Computed values

[r2SCAN] Cr8FeZn3S16 [R3m]: theoretical band gap = 0.55 eV
[r²SCAN+rVV10 with HSE06 band edges] MoTe2 [P-6m2], Va_Te center, site 2g at 0 0 0.4: zero phonon line (hole capture at charge -1) = 0.91 eV, relaxation energy (hole capture at charge -1) = 0.10 eV, mean phonon energy (hole capture at charge -1) = 19 meV, lower bound on the Huang Rhys factor (hole capture at charge -1) = 5.2, classical barrier to nonradiative capture (hole capture at charge -1) = 1.71 eV, emission peak if radiative (hole capture at charge -1) = 0.82 eV